r2SCAN+rVV10 with HSE06 band edges run on InAs(110) [F-43m] covered by ZrSiO4(100) [I41/amd] finished: valence offset (film less substrate) = -3.74 eV, conduction offset (film less substrate) = 2.46 eV
r2SCAN+rVV10 with dielectric-dependent hybrid r2SCAN band edges run on InGaAs2(112) [P-4m2] [zincblende (110)] covered by GaSb(110) [F-43m], coincidence cell 2 (remark: not checked against measurements) finished: valence offset (film less substrate) = 0.58 eV, conduction offset (film less substrate) = 0.56 eV
r2SCAN+rVV10 with HSE06 band edges run on B2O3(01-11) [P3121] covered by SrZrO3(110) [Pm-3m] finished: valence offset (film less substrate) = 0.69 eV, conduction offset (film less substrate) = -2.98 eV
r2SCAN+rVV10 with HSE06 band edges run on ZnSnP2(101) [I-42d] covered by CdSnP2(101) [I-42d], coincidence cell 3 (remark: not checked against measurements) finished: valence offset (film less substrate) = -0.01 eV, conduction offset (film less substrate) = -0.53 eV